Crystal & Symmetry & System & expt. & Functional & Remark & Result \\
\hline
HoFe6Ga6 & Immm & - & - & r2SCAN meta-GGA & - & shear modulus 72 GPa; E 183 GPa \\
SrCrReO$_{6}$ & P312 & - & - & r2SCAN+U shifted to the HSE06 gap & - & ordinary refractive index at 589 nm 2.49; refractive index for 589 nm light polarised parallel to the c-axis 2.20 \\
Ti$_{6}$IrPt & Pm$\bar{3}$ & - & - & r2SCAN meta-GGA & metallic, and in good metals electrons carry most of the heat & B/G 2.91; longitudinal speed of sound 5.30 km s⁻¹; v$_{t}$ 2.57 km s⁻¹; average sound velocity 2.89 km s⁻¹; Θ$_{D}$ 343 K; theoretical minimum κ$_{L}$ 0.92 W/m-K \\
Sc$_{2}$MoMn & P4mm & - & - & r2SCAN meta-GGA & - & Fermi-level DOS projected onto Sc 3d orbitals (per eV per Sc atom) 0.98; Fermi-level DOS projected onto Mo 4d orbitals (per eV per Mo atom) 0.50; Fermi-level DOS projected onto Mn 3d orbitals (per eV per Mn atom) 0.79 \\
MnFeN2 & I-42d & - & - & r2SCAN meta-GGA & - & average manganese spin moment with its induced spin polarisation included 2.78 Bohr magnetons; average iron spin moment with its induced spin polarisation included 3.77 Bohr magnetons \\
SrSnV$_{2}$O$_{8}$ & C2/c & valence-band holes & - & HSE06 with spin–orbit coupling & - & maximum PF/τ at 300 K 12 ×10¹⁰ W/(m K² s); maximum PF/τ at 600 K 20 ×10¹⁰ W/(m K² s); maximum PF/τ at 900 K 22 ×10¹⁰ W/(m K² s) \\
Ca$_{8}$IrPd$_{2}$ & Cm & - & - & r2SCAN meta-GGA & - & V$_{zz}$ at the Pd nucleus -7.48 ×10²¹ V/m²; Pd quadrupolar asymmetry parameter η$_{Q}$ 0.48; modulus of the palladium nuclear quadrupole coupling e²Qq/h 119 MHz; highest-frequency Pd NQR line 34.4 MHz \\
Ba2ZrSnO6 & Fm-3m & - & - & LAK & - & formation energy from the elements -3.1 eV per atom \\
HfO$_{2}$(111) (Fm$\bar{3}$m) with a LaPt$_{2}$(111) (Fd$\bar{3}$m) overlayer & - & - & - & r2SCAN+rVV10 with HSE06 band edges & this method failed a lab check: a barrier's change between two metals on one substrate & Schottky barrier Φ$_{n}$ 1.16 eV; Schottky barrier Φ$_{p}$ 4.27 eV \\
ThNi$_{2}$Zn & R$\bar{3}$m & - & - & r2SCAN meta-GGA & - & Bader volume averaged over Th sites 22.7 Å³; Bader volume averaged over Ni sites 15.7 Å³; Bader volume averaged over Zn sites 14.3 Å³ \\
Ti2IrPtGe2 & P-4m2 & - & - & r2SCAN meta-GGA & - & bulk modulus B 171 GPa \\
Sr$_{2}$RhO$_{4}$ & I4$_{1}$/acd & - & - & r2SCAN meta-GGA & - & pressure dependence ∂ν$_{i}$/∂P of the highest-frequency vibration 8.8 cm-1/GPa; mode gamma of the highest-energy phonon 1.80; min. Grüneisen γ (modes ≥ 50 cm-1) -0.2; bulk modulus B 137 GPa \\
Hg4CdTeSe4 & I-4m2 & - & - & r2SCAN+rVV10 & - & V$_{zz}$ at the Cd nucleus 1.80 ×10²¹ V/m²; Cd quadrupolar asymmetry parameter η$_{Q}$ 0.00; V$_{zz}$ at the Te nucleus 8.83 ×10²¹ V/m²; Te quadrupolar asymmetry parameter η$_{Q}$ 0.00 \\
V$_{2}$GaC MAX phase & - & (10$\bar{1}$0) surface plane, top layer V$_{2}$Ga, then 2 C & - & r2SCAN meta-GGA & - & electron work function 4.0 eV \\
ZrPt$_{3}$S$_{3}$Se$_{5}$ & Pm & - & - & HSE06+D3(BJ) & - & computed electronic band gap 0.4 eV \\
B2 YMg & - & - & C44 39 GPa & vdW-DF3-opt2 & - & second-order elastic constant C$_{33}$ 52.5 GPa; second-order elastic constant C$_{44}$ 39.3 GPa; second-order elastic constant C$_{66}$ 39.3 GPa \\
NASICON-type RbSn$_{2}$(PO$_{4}$)$_{3}$ & - & valence-band holes & - & r2SCAN with spin–orbit coupling & The holes are so heavy that they may hop rather than move in bands, which the calculation assumes & Seebeck coefficient at 300 K and a carrier concentration of 1e+18 cm⁻³ 787 μV K⁻¹; Seebeck coefficient at 300 K and a carrier concentration of 1e+19 cm⁻³ 589 μV K⁻¹; Seebeck coefficient at 300 K and a carrier concentration of 1e+20 cm⁻³ 390 μV K⁻¹; Seebeck coefficient at 300 K and a carrier concentration of 1e+21 cm⁻³ 188 μV K⁻¹ \\
Ba(BF4)2 & R-3m & - & - & r2SCAN meta-GGA & without LO-TO splitting & ω$_{max}$(Γ) 1122 cm⁻¹ \\
RbIBrF & R3m & - & - & r2SCAN+rVV10 & - & hull distance 79 meV per atom; atomisation energy per atom 2.66 eV per atom; theoretical density 3.60 g/cm³; formation energy with SOC -1.494 eV per atom \\
ordered ScTa$_{0.75}$Nb$_{0.25}$O$_{4}$ & C2 & - & - & DFT (PBEsol) & - & formation energy from the elements -3.2 eV per atom \\
Rb$_{2}$Tl$_{2}$CdBr$_{6}$ & C2/m & - & - & r2SCAN+rVV10 & - & V$_{zz}$ at the Cd nucleus 0.59 ×10²¹ V/m²; Cd quadrupolar asymmetry parameter η$_{Q}$ 0.76 \\
Sr$_{3}$ScP$_{3}$ & P2$_{1}$/c & O$_\text{P}$, 4e (0.38, 0.08, 0.66) & - & r2SCAN+rVV10 with HSE06 band edges & - & number of unpaired electrons per defect of charge +1 0.00; number of unpaired electrons per defect of charge 0 1 \\
La$_{3}$GeN & P4/mbm & - & - & r2SCAN+rVV10 & - & plasma energy 3.11 eV; RMS Fermi velocity 4.04 ×10⁵ m/s; ρλ 21.7 ×10⁻¹⁶ Ω m²; plasma frequency along the direction where it is lowest 2.92 eV; maximum Drude plasma frequency 3.46 eV; ρ$_{0λ}$ along the best axis 17.4 ×10⁻¹⁶ Ω m² \\
SrCaSn & Pnma & (100) surface plane & - & r2SCAN+rVV10 & - & valence band maximum below the vacuum level 2.4 eV \\